Q: What does r²SCAN give for LaPdZn2Si (Imm2)?
A: The ρλ figure of merit along the worst transport axis is 16.1 ×10⁻¹⁶ Ω m².

Q: What does r²SCAN give for IrB (Cmcm)?
A: The ρλ figure of merit along the worst transport axis is 50.7 ×10⁻¹⁶ Ω m².

Task: estimate the r²SCAN result for YRhAl₂ (Cmcm).
Answer: ρλ figure of merit along the worst transport axis 16.8 ×10⁻¹⁶ Ω m²

Q: What does r²SCAN give for Ca3PtO6 (R-3)?
A: The ρλ figure of merit along the worst transport axis is 62.9 ×10⁻¹⁶ Ω m² and the transport spin polarization is -100 %.

Task: estimate the r²SCAN result for Sc₅MgAu₆ (Immm).
Answer: ρλ figure of merit along the worst transport axis 17.7 ×10⁻¹⁶ Ω m²

Q: What does r²SCAN give for Ba₃AuGa (C2/m)?
A: The ρλ figure of merit along the worst transport axis is 68.3 ×10⁻¹⁶ Ω m² and the transport spin polarization is -2 %.

Q: What does r²SCAN give for Ca₂N₂Br (C2/c)?
A: The ρλ figure of merit along the worst transport axis is 789 ×10⁻¹⁶ Ω m².

Task: estimate the r²SCAN result for NbVFe (Imma).
Answer: ρλ figure of merit along the worst transport axis 13.0 ×10⁻¹⁶ Ω m² and transport spin polarization -27 %

Q: What does r²SCAN give for FeNi₂Pd₅ (Pbam)?
A: The ρλ figure of merit along the worst transport axis is 16.8 ×10⁻¹⁶ Ω m² and the transport spin polarization is 61 %.

Task: estimate the r2SCAN+rVV10 result for K₂PuSnTe₄ (P2/m).
Answer: ρλ figure of merit along the worst transport axis 901 ×10⁻¹⁶ Ω m²

Task: estimate the r²SCAN result for LaRuC₂ (Amm2).
Answer: ρλ figure of merit along the worst transport axis 150 ×10⁻¹⁶ Ω m²

Q: What does r²SCAN give for Pd4CuZn8 (Pmm2)?
A: The ρλ figure of merit along the worst transport axis is 17.5 ×10⁻¹⁶ Ω m².

Task: estimate the r²SCAN result for Zr2Nb4Ge3C3 (C2/c).
Answer: ρλ figure of merit along the worst transport axis 30.7 ×10⁻¹⁶ Ω m²

Q: What does r²SCAN give for TiTa2Cr (P4/mmm)?
A: The ρλ figure of merit along the worst transport axis is 13.5 ×10⁻¹⁶ Ω m².